{"formula": "TaNb₃Mo", "sg": "P-1, triclinic", "xc": "r²SCAN", "N(E_F) with SOC [per eV per atom]": 1.12}
{"formula": "Ti₆C₄Sb", "sg": "Cmcm, orthorhombic", "xc": "r²SCAN", "N(E_F) with SOC [per eV per atom]": 0.28}
{"formula": "La4Ir2In5", "sg": "P2/m", "xc": "r²SCAN", "N(E_F) with SOC [per eV per atom]": 0.60}
{"formula": "YPo", "sg": "Fm-3m", "xc": "r²SCAN+rVV10", "N(E_F) with SOC [per eV per atom]": 0.67}
{"formula": "LiPd₂Au₅", "sg": "I4/mmm, tetragonal", "xc": "r²SCAN", "N(E_F) with SOC [per eV per atom]": 0.29}
{"formula": "Hf₂TiFe", "sg": "Imm2, orthorhombic", "xc": "r²SCAN", "N(E_F) with SOC [per eV per atom]": 0.72, "spin-orbit-corrected cohesive energy E_coh [eV per atom]": 5.37}
{"formula": "Fe3Ir", "sg": "P63/mmc", "xc": "r²SCAN", "N(E_F) with SOC [per eV per atom]": 0.76, "spin-orbit-corrected cohesive energy E_coh [eV per atom]": 5.05}
{"formula": "Li3PaU3S8", "sg": "R-3m", "xc": "r²SCAN", "N(E_F) with SOC [per eV per atom]": 0.32}
{"formula": "ReAl₆", "sg": "Cmcm, orthorhombic", "xc": "r²SCAN", "N(E_F) with SOC [per eV per atom]": 0.20}
{"formula": "HfFeIn₅", "sg": "P4/mmm, tetragonal", "xc": "r²SCAN", "N(E_F) with SOC [per eV per atom]": 0.42}
{"formula": "FeNi6Sn", "sg": "P-6m2", "xc": "r²SCAN", "N(E_F) with SOC [per eV per atom]": 0.82}
{"formula": "Y₅Ir₃", "sg": "P6₃/mcm, hexagonal", "xc": "r²SCAN", "N(E_F) with SOC [per eV per atom]": 0.57, "spin-orbit-corrected cohesive energy E_coh [eV per atom]": 5.71}
{"formula": "CoAuZn₅", "sg": "P4/mmm, tetragonal", "xc": "r²SCAN", "N(E_F) with SOC [per eV per atom]": 0.35}
{"formula": "HgAuUTe₃", "sg": "Cmcm, orthorhombic", "xc": "r²SCAN+rVV10", "N(E_F) with SOC [per eV per atom]": 0.35}
{"formula": "La₃Pd₂Pt", "sg": "Cmmm, orthorhombic", "xc": "r²SCAN", "N(E_F) with SOC [per eV per atom]": 0.73}
{"formula": "Ca₂Sn", "sg": "P6₃/mmc, hexagonal", "xc": "r²SCAN", "N(E_F) with SOC [per eV per atom]": 0.09}
{"formula": "CaAgSn", "sg": "P-6m2", "xc": "r²SCAN", "N(E_F) with SOC [per eV per atom]": 0.23}
{"formula": "ScPdPtAg", "sg": "Pmmm", "xc": "r²SCAN", "N(E_F) with SOC [per eV per atom]": 0.15}
{"formula": "BaPt₂BiSb", "sg": "P2₁/m, monoclinic", "xc": "r²SCAN+rVV10", "N(E_F) with SOC [per eV per atom]": 0.53}
{"formula": "CrCo₅Pt₆", "sg": "Immm, orthorhombic", "xc": "r²SCAN", "N(E_F) with SOC [per eV per atom]": 0.68, "spin-orbit-corrected cohesive energy E_coh [eV per atom]": 4.96}
{"formula": "Y₂Zn₂Te", "sg": "P-6m2, hexagonal", "xc": "r²SCAN", "N(E_F) with SOC [per eV per atom]": 0.58}
{"formula": "Am₄NiCu₃", "sg": "Pm, monoclinic", "xc": "r²SCAN", "N(E_F) with SOC [per eV per atom]": 1.19}
{"formula": "TlV3S5", "sg": "C2/m", "xc": "r²SCAN", "N(E_F) with SOC [per eV per atom]": 0.16}
{"formula": "V3W3Al2", "sg": "R32", "xc": "r²SCAN", "N(E_F) with SOC [per eV per atom]": 0.87, "spin-orbit-corrected cohesive energy E_coh [eV per atom]": 5.65}